First-principles data

Mg7Zr (I4/mmm), (103) surface, ending in half a plane of Mg over Mg and Mg by r2SCAN meta-GGA -> surface energy 1.08 J/m²
ZnGeO₃ ilmenite, (101̄1) surface, 16.5 Å film by r2SCAN meta-GGA -> surface energy 1.56 J/m²
HgCdTe₂ (#33), (110) surface by r2SCAN+rVV10 -> surface energy 0.27 J/m²
LaAu₄AgGa₂ (#166), (112̄0) surface, 8.9 Å film by PET-OMAD-S (machine-learned potential) -> surface energy 0.85 J/m²
half-Heusler ZrIrAs (F-43m), (111) surface by r2SCAN meta-GGA (remark: may be polar) -> surface energy 1.79 J/m²
MoGe2 (Pnma), (100) surface by r2SCAN+rVV10 -> surface energy 2.20 J/m²
BiCd₂Cl₇ (#4), (100) surface by r2SCAN+rVV10 -> surface energy 0.19 J/m²
Sn₅Se₇ (#12), (101) surface by r2SCAN meta-GGA -> surface energy 0.15 J/m²
Au2Cu8Si (C2/m), (100) surface, 6.3 Å film by r2SCAN meta-GGA -> surface energy 1.48 J/m²
CuScSe₂ (#12), (100) surface by r2SCAN+rVV10 -> surface energy 0.48 J/m²
LaCuTeS (#14), (010) surface, outermost layer S, subsurface Cu by r2SCAN meta-GGA -> surface energy 0.77 J/m²
Pd5SbAs (P4/mmm), (001) surface, ending in half a plane of As over 2 Pd by r2SCAN meta-GGA -> surface energy 0.97 J/m²
ZrTaAg (#129), (100) surface, 8.5 Å film by EAM (force field) -> surface energy 1.72 J/m²
TaSbO₄ (#2), (12̄0) surface by r2SCAN meta-GGA -> surface energy 0.63 J/m²
Ca₂FeRhO₆ (#2), (112̄) surface, outermost layer a half layer of O, subsurface Ca₂FeRhO₂ by r2SCAN meta-GGA -> surface energy 1.24 J/m²
SrRh2O4 (Pmmn), (001) surface, ending in half a plane of Rh over Sr by r2SCAN meta-GGA -> surface energy 1.62 J/m²
AgIrO₂ (#166), (101̄7) surface by r2SCAN meta-GGA (remark: may be polar) -> surface energy 1.08 J/m²
Zn₃BeS₄ (#215), (100) surface, outermost layer a half layer of Zn, subsurface 2 S by r2SCAN meta-GGA -> surface energy 0.88 J/m²
PtBe4Al (R-3m), (10-11) surface by r2SCAN meta-GGA -> surface energy 1.89 J/m²
BaPdO₃ (#186), (112̄0) surface, 11.3 Å film by vdW-DF-cx (remark: doubtful: it includes the strain energy of another functional's geometry) -> surface energy 0.90 J/m²
Bi₂MnS₄ (#12), (312̄) surface, outermost layer S, subsurface Bi, S and BiS₂ by r2SCAN meta-GGA -> surface energy 0.33 J/m²
Sr₆MgZr(BO₃)₆ (#148), (101̄1) surface by r2SCAN meta-GGA -> surface energy 1.03 J/m²
MoRe₄N₃ (#187), (0001) surface by r2SCAN meta-GGA -> surface energy 1.10 J/m²
Gd2Zn(SO4)2(TeO3)2 (P-1), (010) surface, ending in O over O and OTe by r2SCAN meta-GGA -> surface energy 0.36 J/m²